Simulation summary

formula  symmetry  method  result
W3MoTa  I4mm  PBEsol  ρλ along the c-axis 12.35 10⁻¹⁶ Ω m²; Hill-averaged Poisson ratio 0.295; polycrystalline longitudinal elastic wave velocity vl 5.248 km/s; isotropic aggregate VS 2.830 km/s; Debye temperature derived from elastic moduli 373.6 K
ZrAlC  P4/nmm  r2SCAN  ρλ along the c-axis 14.45 10⁻¹⁶ Ω m²
Zn4CuSi  P4/mmm  PBEsol  ρλ along the c-axis 10.80 10⁻¹⁶ Ω m²
Zr3N2  R3m  r2SCAN  ρλ along the c-axis 13.65 10⁻¹⁶ Ω m²